{"formula": "BiHg4Se2Cl5", "sg": "P21/c, No. 14", "xc": "r²SCAN+rVV10", "Se 4p-band center vs. VBM (occupied states) [eV]": -2.07, "occupation n_3p per Cl atom": 5.6, "Cl 3p-band center vs. VBM (occupied states) [eV]": -2.02}
{"formula": "SrPbMn2Cl8", "sg": "I-4m2, No. 119", "xc": "r²SCAN+U+rVV10", "Cl 3p-band center vs. VBM (occupied states) [eV]": -2.10}
{"formula": "BaGa2SnSe6", "sg": "C2/c, No. 15", "xc": "r²SCAN+rVV10", "Sn 5s-band center vs. VBM (occupied states) [eV]": -7.78, "occupation n_5p per Sn atom": 2.0, "occupation n_4p per Se atom": 4.6, "Se 4p-band center vs. VBM (occupied states) [eV]": -2.01}
{"formula": "AlTeI", "sg": "C2/m, No. 12", "xc": "r²SCAN+rVV10", "I 5p-band center vs. VBM (occupied states) [eV]": -1.67}